Simulation summary

monoclinic C12Cl8N4S2 (space group C2/m)
functional: r²SCAN+D3(BJ)
unit-cell volume: 868.4 Å³
number of formula units Z: 2

trigonal In3N (space group P3m1)
functional: r2SCAN
unit-cell volume: 171.1 Å³
number of formula units Z: 2
volume per atom: 21.39 Å³

Cu2BeSnS4 (space group I-42m)
functional: r2SCAN
unit-cell volume (16 atoms): 293.1 Å³
volume per atom: 18.32 Å³

hexagonal MoPtS4 (space group P-6m2)
functional: rev-vdW-DF2
unit-cell volume: 111.7 Å³
number of formula units Z: 1
volume per atom: 18.62 Å³

hexagonal Mo2TiN (space group P6_3/mmc)
functional: SevenNet-0 (machine-learned potential)
unit-cell volume: 105.1 Å³
number of formula units Z: 2

hcp Sn (space group P63/mmc)
functional: r2SCAN
unit-cell volume: 54.02 Å³
number of atoms in the cell: 2
volume per atom: 27.01 Å³

tetragonal Mg3Zn2O5 (space group I4/mmm)
functional: SevenNet-l3i5 (machine-learned potential)
unit-cell volume: 197.7 Å³
number of formula units Z: 2
volume per atom: 9.886 Å³

Ru4ZnGa5 (space group P4/mmm)
functional: r²SCAN+SOC
unit-cell volume (Z = 1): 137.5 Å³

orthorhombic AgCuIrO4 (space group Imma)
functional: r²SCAN+U
unit-cell volume: 344.7 Å³
number of atoms in the cell: 28
volume per atom: 12.31 Å³

tetragonal LaZr2Ga2 (space group I4/mmm)
functional: PBEsol
unit-cell volume: 228.2 Å³
number of atoms in the cell: 10

orthorhombic Ti2SnGeO8 (space group Immm)
functional: r2SCAN
unit-cell volume: 253.6 Å³
number of atoms in the cell: 24
volume per atom: 10.57 Å³

tetragonal BaTh2Sb2S (space group P4/nmm)
functional: r²SCAN+rVV10
unit-cell volume: 383.0 Å³
number of atoms in the cell: 12
volume per atom: 31.92 Å³

tetragonal Rh5Co (space group P4/mmm)
functional: PET-OMat-S (machine-learned potential)
unit-cell volume (Z = 1): 81.31 Å³
volume per atom: 13.55 Å³

monoclinic HfSe3 (space group P2_1/m)
functional: r²SCAN+D3(BJ)
unit-cell volume: 188.5 Å³
number of atoms in the cell: 8

half-Heusler YPdSb (space group F-43m)
functional: r²SCAN+rVV10
unit-cell volume: 280.8 Å³
number of atoms in the cell: 12

tetragonal Ti2Ag (space group I4/mmm)
functional: r²SCANh
unit-cell volume (Z = 2): 102.1 Å³

TiZrCN (space group P4mm)
functional: SCAN
unit-cell volume (8 atoms): 90.24 Å³

Nb5Cr (space group Cmmm)
functional: HSE12+SOC
unit-cell volume: 202.0 Å³
number of formula units Z: 2

monoclinic Ga3AlNSb3 (space group Cm)
functional: r2SCAN
unit-cell volume: 378.2 Å³
number of atoms in the cell: 16

tetragonal SrMg2AuSi (space group I4mm)
functional: r2SCAN
unit-cell volume (Z = 2): 229.5 Å³
volume per atom: 22.95 Å³

NaAuF4 (space group P4/mbm)
functional: r2SCAN
unit-cell volume: 167.5 Å³
number of formula units Z: 2
volume per atom: 13.96 Å³

ReSeTe (space group F-43m)
functional: r²SCAN+rVV10
unit-cell volume (48 atoms): 1071 Å³

Mn2FeNi (space group I-4m2)
functional: r2SCAN
unit-cell volume: 97.52 Å³
number of formula units Z: 2
volume per atom: 12.19 Å³

orthorhombic Li2CuNbS4 (space group Pmn2_1)
functional: r2SCAN
unit-cell volume: 329.9 Å³
number of atoms in the cell: 16